Computed values

According to r2SCAN+rVV10 and r2SCAN, GaAgP₂S₆ [C2, No. 5] has a maximum squared thickness-shear coupling factor of 0.1 %, a thin-film piezo coefficient e31f (max.) of 0.12 C m⁻² and a max. energy harvesting FoM of 0.09 GPa.

According to r2SCAN+rVV10, Tl₁₂O₅Se [C2/m, No. 12] has an average QTAIM charge of Tl of 0.56 e, an average QTAIM charge of O of -1.18 e and an average QTAIM charge of Se of -0.83 e.

At the r2SCAN with HSE06 band edges level, interstitial H (Hᵢ) in Ti₂In₂O₇ [C2/m, No. 12] shows a zero-phonon line (ZPL) for hole capture at q = 0 of 3.97 eV, a d_FC (hole capture, initial charge state 0) of 0.86 eV, a mean energy of the phonons coupled to hole capture by a centre of charge 0 of 91 meV, a lower bound to the Huang-Rhys S factor for hole capture at a centre in charge state 0 of 9.5, a classical NMP hole-capture barrier (initial charge state 0) of 2.80 eV and a PL peak position for radiative hole capture by the 0 charge state of 3.11 eV.

According to r2SCAN and r2SCAN+rVV10, AlGaMgTeSe₃ [P1, No. 1] has a low-frequency dielectric constant of 9.

At the RPA, on RPBE's structures level, the (001) surface of Tb2Ir5P2 [P4/mmm] shows a CO adsorption energy E_ads calculated within the random-phase approximation (RPA) of -0.44 eV.

According to DFT (PBEsol), a 2D slab of SnCu₂Cl₆ has a valence band maximum below the vacuum level of 6.0 eV.

According to SCAN, titanium tritelluride [P4/mmm, No. 123] has a DOS near E_F (about ±0.2 eV) of 0.464 states/eV per atom, a spin polarization near the Fermi level of 44.56 % and a maximum atom-resolved spin moment of 1.725 μ_B.

According to DFT (r2SCAN), WZnN₂ [P3m1, No. 156] (temperature: 300) (remark: without scattering by electrons) has a maximum directional lattice thermal conductivity at room temperature from the Boltzmann transport equation with r2SCAN of 25.44 W m⁻¹ K⁻¹, an average LTC at room temperature excluding isotope scattering, from r2SCAN Boltzmann transport calculations of 21.12 W m⁻¹ K⁻¹, a phononic thermal conductivity κ_ph parallel to the crystallographic a axis at room temperature from the BTE at the r2SCAN level of 25.44 W m⁻¹ K⁻¹, a lattice thermal conductivity along the b axis at room temperature (BTE, r2SCAN) of 25.44 W m⁻¹ K⁻¹ and a κ_L,c(300 K) from DFT (r2SCAN) + phonon BTE of 9.77 W m⁻¹ K⁻¹.

According to DFT (r2SCAN), the (111) surface of Be₃Mg₂Cs₂F₁₂ [P2₁3, No. 198] has a surface formation energy of 0.7 J/m^2.

At the r2SCAN with HSE06 band edges level, a Cl-for-S substitution (ClS) in NdPS [Pnma, No. 62] (4c site (0.48, 0.25, 0.69), most favorable growth conditions for this defect) shows an E_form at the VBM (q = +1) of -0.72 eV and an E_form at the VBM (q = 0) of 0.02 eV.

At the r2SCAN+rVV10 level, thulium oxyiodide [P4/nmm, No. 129] (remark: without LO-TO splitting) shows a maximum zone-center phonon frequency (no LO-TO splitting) of 547 1/cm.

According to r2SCAN+rVV10, Ta₅S₂ [I4/mmm, No. 139] has an elastic shear modulus of 64 GPa and a Young's modulus of elasticity of 161 GPa.